Computed values

cubic CdS(111)B covered by rhombohedral InSe(0001), fit 2
functional: r²SCAN+rVV10 with HSE06 band edges
valence offset (film less substrate): -0.0144 eV
conduction offset (film less substrate): -1.00 eV

titanium nitride (Ti₄N) in #10
functional: r2SCAN
net moment: 0.0 μB/atom

CsCdN₃O₆ in #146
functional: r2SCAN
field gradient Vzz (Cs): -0.32 ×10²¹ V/m²
field gradient's asymmetry (Cs): 0.00
quadrupole coupling size (Cs): 0.027 MHz
highest NQR line (Cs): 0.006 MHz
field gradient Vzz (Cd): -2.79 ×10²¹ V/m²
field gradient's asymmetry (Cd): 0.00

rubidium cadmium ruthenium bromide (RbCdRuBr₆) in #5, 99Ru Mössbauer spectrum
functional: r²SCAN+rVV10
isomer shift against Ru metal (Ru): -0.69 mm/s
quadrupole coupling (Ru): 1.28 mm/s
field gradient Vzz (Ru): 16.5 ×10²¹ V/m²
field gradient's asymmetry (Ru): 0.22

intermetallic Nb₃Ir in #223, +0.5% equibiaxial strain in (001)
functional: MACE-MPA-0 (machine-learned potential)
lowest optical phonon at the zone centre (negative if imaginary): 69.34 cm⁻¹

silver lead ruthenium chloride (Ag₂PbRuCl₈) in #2
functional: r²SCAN+rVV10
energy of formation: -0.9 eV/atom

Sc6Al2CO in Fm-3m
functional: r2SCAN
states at the Fermi level per eV per atom of its element (Sc 3d): 0.76
states at the Fermi level per eV per atom of its element (Al 3p): 0.012
states at the Fermi level per eV per atom of its element (C 2p): 0.023
states at the Fermi level per eV per atom of its element (O 2p): 0.018

Nd2(C3H2O6)3·6H2O in R32
functional: r²SCAN+rVV10 and r²SCAN
hole Frohlich coupling: 6.86
mean longitudinal polar phonon: 62 meV

Sm₂O₂S in #164
functional: r2SCAN
rms displacement along one axis at 0 K (Sm): 0.031 Å
rms displacement along one axis at 0 K (O): 0.054 Å
rms displacement along one axis at 0 K (S): 0.049 Å

Li2PuCl8 in C2/m
functional: r²SCAN+rVV10
net moment: 0.4 μB/atom

intermetallic TaNbZn₄ in #216
functional: r2SCAN
energy of formation: -0.2 eV/atom

La₅Te₄S in #139
functional: r²SCAN+rVV10
bulk modulus: 63 GPa

C₁₂H₂₀N₂O₂S in #4
functional: HSE06
computed least direct gap: 5.45 eV
computed band gap with spin-orbit coupling: 5.44 eV

CuAsO₃ in #148
functional: r2SCAN
volume: 11 Å³/atom

Zr2AuGa in Pmmm
functional: PET-OMat-S (machine-learned potential)
shear modulus (Hill average): 39.36 GPa
Young's modulus (Hill average): 105.8 GPa
Poisson's ratio (Hill average): 0.344
longitudinal speed of sound in a polycrystal: 4.135 km/s
transverse speed of sound in a polycrystal: 2.018 km/s
elastic Debye temperature: 251.6 K

intermetallic Ca₆RhPd₅ in #65
functional: r2SCAN
remark: metallic, and in good metals electrons carry most of the heat
bulk over shear modulus: 3.48
longitudinal sound speed: 3.92 km/s
transverse sound speed: 1.79 km/s
mean sound speed: 2.01 km/s
Debye temperature: 217 K
minimum lattice thermal conductivity: 0.55 W/(m K)

intermetallic FeCo₇ in #47
functional: r2SCAN
magnetisation: 2.08 T
spin polarisation at Fermi level: -55 %

β-As₂Te₃ in #166
functional: r²SCAN+rVV10
net moment: 0.0 μB/atom

lanthanum rhodium iridium oxide (La₂RhIrO₆) in #12
functional: r2SCAN
energy of formation: -2.3 eV/atom

palladium gold antimonide (Pd₈AuSb₂) in #8
functional: r2SCAN
states at Fermi level with spin-orbit coupling: 0.45 per eV per atom

Cu₂DyBS₄ in #152, element: Dy
functional: r²SCAN, harmonic
lowest optical phonon at Γ (negative if imaginary) by r2SCAN: 42 cm⁻¹
highest phonon at Γ without the LO shift by r2SCAN: 681 cm⁻¹
lowest phonon among the waves that double the cell (negative if imaginary) by r2SCAN: 28 cm⁻¹
most imaginary phonon (negative, or 0 if there is none) by r2SCAN: 0 cm⁻¹
top of the phonon spectrum by r2SCAN: 688 cm⁻¹
mean phonon frequency by r2SCAN: 263 cm⁻¹

intermetallic CaAuSn in #44
functional: r2SCAN
energy of formation: -0.8 eV/atom

La3Pd4P4 in Immm
functional: r2SCAN
states at the Fermi level per eV per atom of its element (La 5d): 0.42
states at the Fermi level per eV per atom of its element (La 4f): 0.059
states at the Fermi level per eV per atom of its element (Pd 4d): 0.25
states at the Fermi level per eV per atom of its element (P 3p): 0.24

amorphous Co60Fe30B10
functional: r2SCAN
remark: a learned potential made the glass
harmonic heat capacity (100 K): 0.232 J/(g K)
harmonic heat capacity (150 K): 0.321 J/(g K)
harmonic heat capacity (200 K): 0.370 J/(g K)
harmonic heat capacity (250 K): 0.399 J/(g K)
harmonic heat capacity (300 K): 0.418 J/(g K)
harmonic heat capacity (400 K): 0.438 J/(g K)

C₄H₈N₁₂S₆ in #14
functional: rVV10
energy of formation: 0.2 eV/atom

intermetallic Fe₂Co₃Pt₄ in #12
functional: r2SCAN
volume: 13 Å³/atom

rhombohedral KLaTe₂(101̄4) covered by hexagonal CdS(101̄0)
functional: r²SCAN+rVV10 with HSE06 band edges
valence offset (film less substrate): -0.942 eV
conduction offset (film less substrate): -0.709 eV

InAg₂SbSe₄ in #119
functional: HSE06
computed band gap: 0.0 eV

intermetallic Ir₂RhPt in #119
functional: SCAN
density of states within about 0.2 eV of the Fermi level: 0.950 states/eV per atom
mean Fermi velocity: 5.056 10⁵ m/s

Al2Ga2TeSe2S in Pm
functional: HSE06+D3(BJ)
hole mass (harmonic mean over directions): 0.372 m_e
shear modulus (Hill average): 20.93 GPa
Young's modulus (Hill average): 52.36 GPa
highest zone-centre vibration of the computed cell: 419.0 cm⁻¹
energy of mixing from Ga4TeSe2S and Al4TeSe2S in the Pm structure: -24.67 meV/atom
Poisson's ratio (Hill average): 0.251

hexagonal CdS(101̄0) covered by cubic Li₂S(111)
functional: r²SCAN+rVV10 with HSE06 band edges
valence offset (film less substrate): -0.444 eV
conduction offset (film less substrate): 1.69 eV

intermetallic V₂Pd₉In in #123
functional: r2SCAN
electrons per atom (filled shells, V 3d): 3.6
band centre from the Fermi level (filled shells, V 3d): -2.02 eV
electrons per atom (filled shells, Pd 4d): 9.3
band centre from the Fermi level (filled shells, Pd 4d): -2.96 eV
electrons per atom (filled shells, In 5s): 1.2
band centre from the Fermi level (filled shells, In 5s): -5.87 eV